At the DFT-HSE06 level, Bi1 In1 S2 (R3̄m) shows a unit cell volume (hexagonal axes, Z = 3) of 317.8 Å³. According to DFT-PBE, B1 Li2 Sb1 (Fm3̄m) has a conventional cell volume (Z = 4) of 243.0 Å³. According to DFT-r2SCAN, Ba1 O5 Zn4 (P2₁) has a cell volume V of 272.2 Å³, a number of formula units Z of 2 and a volume per atom of 13.61 Å³. According to optB86b-vdW, As1 Rb3 S11 Ta2 (Cc) has a cell volume V of 1750 Å³, a number of atoms in the cell of 68 and a volume per atom of 25.73 Å³. At the r2SCAN+rVV10 level, H4 K1 Pd1 (Cmcm) shows a unit cell volume of 316.6 Å³ and a number of atoms in the cell of 24. At the rVV10 level, Ag1 Cu1 Pd1 Sn1 (Pmmm) shows a volume of the unit cell (Z = 1) of 68.51 Å³. At the DFT-PBE level, Li2 O8 Pd3 S1 (R3̄m) shows a unit-cell volume (hexagonal axes) of 478.2 Å³ and a number of atoms in the cell of 42. At the DFT-PBEsol level, Ba1 S2 (I4/mmm) shows a volume of the conventional unit cell (6 atoms) of 163.6 Å³ and a volume per atom of 27.26 Å³. According to DFT-r2SCAN, CuSc3O5 (P21/m) has a cell volume V (18 atoms) of 207.5 Å³. At the HISS level, Ag1 Au1 Ir2 Sn8 (I4/mmm) shows a volume of the unit cell (24 atoms) of 547.3 Å³. According to DFT-PBEsol, Al5 Ga1 (Cmmm) has a unit cell volume (12 atoms) of 195.8 Å³ and a volume per atom of 16.31 Å³. According to DFT-r2SCAN, ZnBeO2 (I-42d) has a volume of the unit cell of 143.4 Å³ and a number of atoms in the cell of 16. According to DFT-r2SCAN, O6 Pt2 Ti1 (Pnnm) has a cell volume (18 atoms) of 191.9 Å³ and a volume per atom of 10.66 Å³. According to DFT-PBEsol, Ir1 Mg1 Ni1 Zr1 (F4̄3m) has a unit cell volume of 248.3 Å³ and a number of atoms in the cell of 16. At the PET-OMat-S (machine-learned potential) level, Mo4 Nb1 Ti1 (P3̄m1) shows a unit cell volume of 96.90 Å³, a number of formula units Z of 1 and a volume per atom of 16.15 Å³. At the DFT-r2SCAN level, Cs1 Ho2 Te3 (P3̄m1) shows a unit cell volume (6 atoms) of 211.3 Å³. According to r2SCAN+U, Fe1 K1 O4 Pt1 (P2/m) has a unit cell volume (7 atoms) of 101.3 Å³. According to DFT-r2SCAN, As2 Ca1 O6 (Pnma) has a unit-cell volume of 371.5 Å³ and a number of atoms in the cell of 36. According to optB86b-vdW, Br2 F1 Pd1 (Immm) has a volume of the conventional unit cell of 173.7 Å³ and a number of atoms in the cell of 8. According to MS-PBEl, AlB2-type MnB₂ (remark: not the ground state) has a cell volume of 22.64 Å³, a number of formula units Z of 1 and a volume per atom of 7.548 Å³. At the AM05 level, C49 HfSi₂ (Cmcm) shows a conventional cell volume (Z = 4) of 189.6 Å³. According to DFT-r2SCAN, Ge4 Sc1 Zr1 (Amm2) has a unit cell volume (Z = 2) of 219.7 Å³. At the DFT-PBEsol level, Nb1 O5 Ta1 (P2/m) shows a cell volume V (14 atoms) of 171.8 Å³. At the DFT-r2SCAN level, Al4 As6 Ga1 In1 (Cm) shows a cell volume of 568.3 Å³, a number of atoms in the cell of 24 and a volume per atom of 23.68 Å³.